Calculated properties

## PbGeF6 (R-3m)
r²SCAN results
cell volume V (hexagonal axes): 306.7 Å³
number of formula units Z: 3

## tetragonal Mo2Co4TiTa (P-4m2)
PET-OMat-S (machine-learned potential) results
conventional cell volume (8 atoms): 106.2 Å³
volume per atom: 13.27 Å³